First-principles data

[r2SCAN] YMgPd2 (P4/mmm): Y 4d PDOS at E_F (states/eV/Y atom) = 0.48, Pd 4d PDOS at E_F (states/eV/Pd atom) = 0.14
[r2SCAN] ZrVAl6 (P4/mmm): plasma frequency ω_p = 2.76 eV, square root of the mean-square Fermi velocity = 4.28 ×10⁵ m/s, ρ_0λ product = 29.3 ×10⁻¹⁶ Ω m², ω_p,min = 2.25 eV, ħω_p (max) = 2.99 eV, resistivity–mean free path product along the best axis = 25.8 ×10⁻¹⁶ Ω m²
[r²SCAN+D3] amorphous Ge33Sb5Te62 (remark: a learned potential made the glass): theoretical band gap E_g excluding band-tail states = 0.876 eV
[r²SCAN+rVV10] ScInTe3 (Cmc21), at a temperature of 600 K: Λ_median of heat-carrying phonons = 24 nm, median speed of heat-carrying phonons = 1.6 km s⁻¹, median lifetime of the phonons responsible for heat conduction = 14 ps
[r²SCAN+U] MgCrSiO5 (C2/c): modulus of the chromium nuclear quadrupole coupling e²Qq/h = 19.7 MHz, highest Cr NQR frequency = 10.9 MHz, electric field gradient V_zz at Si = 1.45 ×10²¹ V/m², asymmetry parameter η of the Si EFG tensor = 0.34
[the Boltzmann equation for a metal (r²SCAN, scaled by Ziman's formula, with PBEsol's spin-orbit correction)] Ti3CBi (Cmcm): Ziman resistivity ρ_e-ph at T = 77 K (r²SCAN plus SOC correction, if any) = 7.57 uOhm cm
[r2SCAN] PrNi2 (Fd-3m): imaginary part of the interband dielectric function at 0.5 eV = 56, imaginary part of the interband dielectric function at 0.75 eV = 66, imaginary part of the interband dielectric function at 1 eV = 59, imaginary part of the interband dielectric function at 1.25 eV = 48, imaginary part of the interband dielectric function at 1.5 eV = 31, imaginary part of the interband dielectric function at 2 eV = 27
[r2SCAN] RhPd2Pt3 (P4/mmm): modulus of the Rh atomic spin moment with SO coupling = 0.93 Bohr magnetons, modulus of the Pd atomic spin moment with SO coupling = 0.21 Bohr magnetons, total spin magnetic moment with spin-orbit coupling = 2.10 μB per formula unit
[r2SCAN] ScAl3(10-10) surface (P63/mmc), outermost layer Sc, subsurface Al and, on the other side, outermost layer 2 Al, subsurface Sc2Al2: mean surface energy γ = 1.41 J/m², half the trace of the mean surface stress tensor (tensile positive) = 1.2 N/m
[r²SCAN+SOC] Sr3GaN3 (P63/m) (remark: The undoped crystal's own electrons and holes change the coefficient by 10 μV/K or more up to 10¹⁹ per cm³ at 900 K, and the second set's often at heavier doping and lower temperature too. Those values, of which some even have their sign reversed, hang on the gap, and on giving electrons and holes the same relaxation time. r2SCAN usually makes a gap too narrow. HSE06 gives these bands a gap of 1.43 eV): undoped electrical conductivity over relaxation time at 600 K = 0.0021 ×10¹⁸ per Ω m s, undoped electrical conductivity over relaxation time at 900 K = 0.066 ×10¹⁸ per Ω m s
[r²SCAN+rVV10] Ga2SeS (P-6m2), Ge substituting for Ga (site 2 of 4), 1 in 24 (remark: doubtful): net spin magnetization integrated over the cell = 0.250 Bohr magnetons, maximum local spin moment = 0.051 Bohr magnetons
[r2SCAN] ErIrGa (Pnma): average QTAIM charge of Er = 1.62 e, average QTAIM charge of Ir = -1.80 e, average QTAIM charge of Ga = 0.18 e
[r2SCAN] UAsP(001) surface (P4/nmm), outermost layer P, subsurface U: E_vac − E_F = 4.88 eV
[r2SCAN] YSc3Ni2 (Pmc21): imaginary part of the interband dielectric function at 0.5 eV = 58, imaginary part of the interband dielectric function at 0.75 eV = 38, imaginary part of the interband dielectric function at 1 eV = 27, imaginary part of the interband dielectric function at 1.25 eV = 24, imaginary part of the interband dielectric function at 1.5 eV = 22, imaginary part of the interband dielectric function at 2 eV = 17
[r2SCAN] film of LaSi2 on ZnSe(110): γ_int = -0.29 J/m²
[r²SCAN+rVV10] CuPtS2 (P2/m): theoretical band gap = 0.00 eV
[r2SCAN] LaPt2AlSi (P4/nmm): average QTAIM charge of La = 1.64 e, average QTAIM charge of Pt = -2.07 e, average QTAIM charge of Al = 1.76 e, average QTAIM charge of Si = 0.74 e
[r²SCAN+SOC] TlInS2-III, p-type carriers (remark: The undoped crystal's own electrons and holes change the coefficient by 10 μV/K or more up to 10¹⁸ per cm³ at 600 K and up to 10¹⁹ at 900 K, and the second set's often at heavier doping and lower temperature too. Those values hang on the gap, and on giving electrons and holes the same relaxation time. r2SCAN usually makes a gap too narrow. HSE06 gives these bands a gap of 0.82 eV): Seebeck coefficient α for a doping density of 1e+18/cm³ at 300 K = 478 uV/K, Seebeck coefficient α for a doping density of 1e+19/cm³ at 300 K = 282 uV/K, Seebeck coefficient α for a doping density of 1e+20/cm³ at 300 K = 104 uV/K
[BEEF-vdW] BaMgAu2 (R-3m): D(E) averaged from about 0.2 eV below to about 0.2 eV above E_F = 0.493 states/eV per atom, mean Fermi speed = 6.265 10⁵ m/s
[HSE06] T-YTaO4 (I41/a), interstitial oxygen: charge-state transition level (0/+2) referenced to the VBM = 0.93 eV, charge-state transition level (0/+2) under the CBM = 5.12 eV, charge-state transition level (−2/0) referenced to the VBM = 2.49 eV, charge-state transition level (−2/0) under the CBM = 3.56 eV
[r²SCAN+rVV10 shifted to the HSE06 gap] HoInSe2 (R-3m): n_∞ = 2.94, high-frequency relative permittivity = 8.67, refractive index at a wavelength of 589 nm = 3.43, birefringence in the long-wavelength limit = 0.184, double refraction for 589 nm light = 0.368, direct optical absorption onset E_onset at 1 μm⁻¹ = 2.15 eV
[r²SCAN and r²SCAN+rVV10] Mg2Ga2Se3S2 (P-3m1): ω_LO,max = 454 cm⁻¹
[r2SCAN] TaMnPd6 (P4/mmm): nearest-neighbour Pd–Pd distance = 2.74 Å, Ta–Pd nearest-neighbor distance = 2.74 Å, Mn–Pd nearest-neighbor distance = 2.77 Å
[r2SCAN] CaYPt4 (F-43m): Fermi-level density of states g(E_F) in the presence of SOC = 0.80 per eV per atom, cohesion energy calculated with SO coupling = 5.54 eV atom⁻¹
[r2SCAN] EuZr(AsO4)2 (C2/m): V/N = 14.8 Å^3/atom
[r²SCAN+rVV10] single-layer MoS2 supported on Mo(110): work per unit area to rigidly separate the interface = 1.869 J/m², interface distance d = 2.345 Å, contact work function = 4.700 eV, VL shift on addition of the two-dimensional layer = 0.171 eV
[r²SCAN+rVV10 shifted to the HSE06 gap] LiICl6 (C2/m): n_∞ = 2.32, high-frequency relative permittivity = 5.37, refractive index at a wavelength of 589 nm = 2.56, birefringence in the long-wavelength limit = 0.071, double refraction for 589 nm light = 0.076, V_d = 5.9
[HSE06] NbTaCo3Ir (R3m): theoretical band gap = 0.00 eV
[r2SCAN] Ca3Pd6PtB2 (R-3m): CIELAB lightness L* = 81, CIE 1976 a* coordinate = -3, b* coordinate in CIELAB colour space = 6, colour coordinate C* (CIELAB) = 7
[r2SCAN] La2MnN3 (Immm), at a temperature of 300 K: lattice thermal conductivity along the a axis = 9.2 W/m·K, lattice thermal conductivity along the b axis = 12 W/m·K, lattice thermal conductivity along the c axis = 8.7 W/m·K
[r2SCAN] HfNi4Au (F-43m): Fermi-level density of states g(E_F) in the presence of SOC = 0.63 per eV per atom
[r2SCAN] LaMg2Rh2 (P4/mbm): V/N = 18.7 Å^3/atom